First-principles data

| Compound | Space group | Method | Result |
|---|---|---|---|
| BaInAl | I4/mmm, no. 139 | vdW-DF3-opt2 | unit cell volume (Z = 4) 372.1 Å³ |
| MgHgS2 | Pmc21, no. 26 | AM05 | unit cell volume (8 atoms) 193.3 Å³; volume per atom 24.16 Å³ |
| NbOF3 | P-1, no. 2 | r2SCAN+rVV10 | unit cell volume (Z = 4) 332.0 Å³ |
| ScMo2In4 | I4/mmm, no. 139 | MS0 | unit cell volume (14 atoms) 278.6 Å³ |
| Ba2Hg3Ni7O14 | C2/m, no. 12 | PBE+U | unit cell volume (Z = 2) 684.8 Å³ |
| TbAuGe | P63mc, no. 186 | r2SCAN meta-GGA | unit cell volume 125.7 Å³; number of formula units Z 2 |
| BAl3N4 | Pm | DFT (PBE) | unit cell volume 75.51 Å³; number of atoms in the cell 8 |
| ZrNbSi4 | C2/m, no. 12 | SevenNet-0 (machine-learned potential) | unit cell volume 383.0 Å³; number of formula units Z 4; volume per atom 15.96 Å³ |
| La4Ni3Zn | Pmm2, no. 25 | r2SCAN meta-GGA | unit cell volume (8 atoms) 191.8 Å³ |
| K5LiSb2 | R-3m, no. 166 | DFT (PBEsol) | unit cell volume (hexagonal axes) 884.9 Å³; number of formula units Z 3 |
| L10 PdAu | - | DFT (PBE) | unit cell volume 33.42 Å³; number of atoms in the cell 2 |
| Hf2W4Co6Si | R-3m, no. 166 | r2SCAN meta-GGA | unit cell volume (hexagonal axes) 513.6 Å³; number of formula units Z 3 |
| In3GaTe4 | P3m1 | PBE+D3(BJ) | unit cell volume (8 atoms) 269.8 Å³ |
| KNaTaNbO6 | Pmmm, no. 47 | AM05 | unit cell volume (10 atoms) 125.6 Å³ |
| Ga7AlSb2As6 | R3, no. 146 | DFT (PBEsol) | unit cell volume (hexagonal axes) 1059 Å³; number of atoms in the cell 48 |
| Cs2Au2Zn2TeSe3 | Cm, no. 8 | r2SCAN meta-GGA | unit cell volume 616.2 Å³; number of formula units Z 2 |
| CdPbS2 | P4/mmm, no. 123 | BLYP | unit cell volume (4 atoms) 102.5 Å³ |
| Sr2SnO2SeS | Cm, no. 8 | PET-OMAD-S (machine-learned potential) | unit cell volume 285.1 Å³; number of formula units Z 2 |
| NaBiSe2 | R3m | PET-OMat-S (machine-learned potential) | unit cell volume (hexagonal axes, 12 atoms) 435.1 Å³; volume per atom 36.26 Å³ |
| Zn4SSe2Te | I-4, no. 82 | DFT (PBE) | unit cell volume (16 atoms) 385.2 Å³; volume per atom 24.08 Å³ |
| Sn5SSe4 | C2/m, no. 12 | r2SCAN meta-GGA | unit cell volume 533.8 Å³; number of formula units Z 2; volume per atom 26.69 Å³ |
| 2H-WTe2 | - | r2SCAN+rVV10+SOC | unit cell volume 154.1 Å³; number of atoms in the cell 6 |
| TiMnCoSn | F-43m | r2SCAN+rVV10 | unit cell volume (16 atoms) 216.6 Å³; volume per atom 13.54 Å³ |
| Sr2LuNbO6 | P4/mmm | SevenNet-l3i5 (machine-learned potential) | unit cell volume 145.5 Å³; number of formula units Z 1 |
| MgSb2O4 | P42/mbc | r2SCAN meta-GGA | unit cell volume (Z = 4) 430.9 Å³ |
| TiNbO4 | Cmmm, no. 65 | r2SCAN+U | unit cell volume 135.1 Å³; number of formula units Z 2 |
| Mg5ZnN4 | Pmmn, no. 59 | r2SCAN+rVV10 | unit cell volume 241.4 Å³; number of formula units Z 2; volume per atom 12.07 Å³ |
| Ca15PtSn16O48 | P1, no. 1 | B3LYP | unit cell volume (80 atoms) 1094 Å³; volume per atom 13.68 Å³ |
| Fr2K3Cl5 | C2/m | r2SCAN meta-GGA | unit cell volume 747.0 Å³; number of formula units Z 2 |
| CrRu2Ga | Fm-3m, no. 225 | r2SCAN meta-GGA | unit cell volume (16 atoms) 211.7 Å³ |
| zincblende SnC | - | LAK | unit cell volume 132.6 Å³; number of formula units Z 4 |
| KCO3 | R-3c, no. 167 | SevenNet-l3i5 (machine-learned potential) | unit cell volume (hexagonal axes) 573.6 Å³; number of atoms in the cell 30; volume per atom 19.12 Å³ |